Simulation summary

| Compound | Space group | Case | measured | Functional | Result |
|---|---|---|---|---|---|
| B2AlPSb2 | I-4m2, tetragonal | - | - | PET-OMat-S (machine-learned potential) | lowest ω_opt(Γ) (< 0 if imaginary) 72.20 cm-1 |
| IrCuAl2 | P4/mmm | - | - | DFT-r2SCAN | lowest ω_opt(Γ) (< 0 if imaginary) 123.2 cm-1; phonon-limited basal-plane resistivity at room temperature 11.18 μΩ cm; c-axis electron-phonon resistivity at room temperature 9.192 μΩ cm; λe-ph 0.401; electron mean free path λ (300 K) 19.10 nm |
| RhCuAl2 | Fm-3m | - | - | DFT-PBEsol | lowest ω_opt(Γ) (< 0 if imaginary) 135.0 cm-1; electron mean free path λ (300 K) 9.155 nm |
| RuCuNb2 | P4/mmm, tetragonal | - | - | MACE-MPA-0 (machine-learned potential) | lowest ω_opt(Γ) (< 0 if imaginary) 67.43 cm-1 |
| RhNiAl2 | P4/mmm | - | - | DFT-r2SCAN | lowest ω_opt(Γ) (< 0 if imaginary) 157.1 cm-1; phonon-limited basal-plane resistivity at room temperature 8.738 μΩ cm; c-axis electron-phonon resistivity at room temperature 11.37 μΩ cm; λe-ph 0.272; electron mean free path λ (300 K) 19.16 nm |
| hexagonal Li3P | P63/mmc | +2% biaxial strain in the (0001) plane | - | DFT-PBEsol | lowest ω_opt(Γ) (< 0 if imaginary) 127.0 cm-1 |
| B2 RuGa | - | (110) plane strained biaxially by +1% | - | DFT-PBEsol | lowest ω_opt(Γ) (< 0 if imaginary) 204.8 cm-1; λe-ph 0.618; electron mean free path λ (300 K) 5.128 nm |
| Cd2SeS | P-4m2 | -1% uniaxial strain along [100] | - | DFT-PBEsol | lowest ω_opt(Γ) (< 0 if imaginary) 47.69 cm-1 |
| Hf2TaC2N | P3m1 | - | - | DFT-r2SCAN | lowest ω_opt(Γ) (< 0 if imaginary) 86.88 cm-1 |
| Al4HfC4 | P-3m1, trigonal | - | - | SevenNet-l3i5 (machine-learned potential) | lowest ω_opt(Γ) (< 0 if imaginary) 63.86 cm-1 |
| YGaN2 | P3m1, trigonal | - | - | DFT (LDA) | lowest ω_opt(Γ) (< 0 if imaginary) 120.6 cm-1 |
| InAl3N2As2 | P-4m2, tetragonal | - | - | DFT-PBEsol | lowest ω_opt(Γ) (< 0 if imaginary) 46.26 cm-1 |
| L12 HfIr3 | - | (001) plane strained biaxially by -1.2% | - | DFT-PBEsol | lowest ω_opt(Γ) (< 0 if imaginary) 136.3 cm-1; phonon-limited basal-plane resistivity at room temperature 9.791 μΩ cm; c-axis electron-phonon resistivity at room temperature 9.828 μΩ cm; λe-ph 0.346; electron mean free path λ (300 K) 10.38 nm |
| alpha-titanium | P63/mmc, hexagonal | (0001) plane strained biaxially by -1.2% | - | PET-OMAD-S (machine-learned potential) | lowest ω_opt(Γ) (< 0 if imaginary) 126.0 cm-1 |
| hcp hafnium | - | - | - | DFT-r2SCAN | lowest ω_opt(Γ) (< 0 if imaginary) 87.64 cm-1 |
| HfTiGe2Si2 | F222, orthorhombic | - | - | DFT-r2SCAN | lowest ω_opt(Γ) (< 0 if imaginary) 120.2 cm-1 |
| NiGa2 | P-3m1, trigonal | using the NiAl2 cell parameters | - | MACE-MPA-0 (machine-learned potential) | lowest ω_opt(Γ) (< 0 if imaginary) 77.97 cm-1 |
| TiTaGe2 | Pmmm, orthorhombic | - | - | PET-OMat-S (machine-learned potential) | lowest ω_opt(Γ) (< 0 if imaginary) 93.19 cm-1 |
| T2-MgAl2C2 | - | 2 GPa | - | DFT-PBEsol | lowest ω_opt(Γ) (< 0 if imaginary) 230.0 cm-1; lattice thermal conductivity (κxx + κyy + κzz)/3 at room temperature 19.55 W/(m K); κL perpendicular to c at room temperature 21.53 W/(m K); κL along the c axis at room temperature 15.58 W/(m K); orientation-averaged phonon thermal conductivity at room temperature for isotopically pure material 20.11 W/(m K) |
| BeZnS2 | P-4m2, tetragonal | - | - | DFT-PBEsol | lowest ω_opt(Γ) (< 0 if imaginary) 142.5 cm-1 |
| wurtzite gallium phosphide | - | (11-20) plane strained biaxially by +1.5% | - | DFT-PBEsol | lowest ω_opt(Γ) (< 0 if imaginary) 76.78 cm-1 |
| Sc2InAlN4 | R-3m, rhombohedral | - | - | PET-OMAD-S (machine-learned potential) | lowest ω_opt(Γ) (< 0 if imaginary) 117.5 cm-1; lattice thermal conductivity (κxx + κyy + κzz)/3 at room temperature 8.648 W/(m K); κL perpendicular to c at room temperature 10.25 W/(m K); κL along the c axis at room temperature 5.436 W/(m K); orientation-averaged phonon thermal conductivity at room temperature for isotopically pure material 8.653 W/(m K) |
| BAl2P2As | I-4m2, tetragonal | - | - | DFT-PBEsol | lowest ω_opt(Γ) (< 0 if imaginary) 91.81 cm-1; lattice thermal conductivity (κxx + κyy + κzz)/3 at room temperature 24.17 W/(m K); κL perpendicular to c at room temperature 28.94 W/(m K); orientation-averaged phonon thermal conductivity at room temperature for isotopically pure material 24.30 W/(m K) |
| indium | Cmce, orthorhombic | - | In (phase not stated): electron–phonon coupling constant 0.805 (crystalline) | DFT-r2SCAN | lowest ω_opt(Γ) (< 0 if imaginary) 45.58 cm-1; λe-ph 0.379; electron mean free path λ (300 K) 14.08 nm |
| delafossite copper gallium oxide | R-3m, rhombohedral | (0001) plane strained biaxially by -1.2% | - | DFT-PBEsol | lowest ω_opt(Γ) (< 0 if imaginary) 127.1 cm-1; lattice thermal conductivity (κxx + κyy + κzz)/3 at room temperature 31.60 W/(m K); κL perpendicular to c at room temperature 23.98 W/(m K) |
| VMoC | R3m | - | - | DFT-PBEsol | lowest ω_opt(Γ) (< 0 if imaginary) 209.9 cm-1 |
| Cs2InYBr6 | Fm-3m, cubic | using the Cs2NaYBr6 cell parameters | - | MACE-MPA-0 (machine-learned potential) | lowest ω_opt(Γ) (< 0 if imaginary) -45.03 cm-1 |
| InSbTe4 | Cmmm, orthorhombic | - | - | DFT-PBE | lowest ω_opt(Γ) (< 0 if imaginary) -61.95 cm-1 |
| PdAgCu2 | P4/mmm, tetragonal | - | - | DFT-PBE | lowest ω_opt(Γ) (< 0 if imaginary) 109.0 cm-1 |
| CoTi2 | Fm-3m, cubic | - | - | DFT-PBE | lowest ω_opt(Γ) (< 0 if imaginary) 235.3 cm-1 |
| NiAg2Al | F-43m, cubic | - | - | PET-OMat-S (machine-learned potential) | lowest ω_opt(Γ) (< 0 if imaginary) 126.9 cm-1 |
| NaO | P42/mmc | - | - | MACE-MPA-0 (machine-learned potential) | lowest ω_opt(Γ) (< 0 if imaginary) -557.4 cm-1 |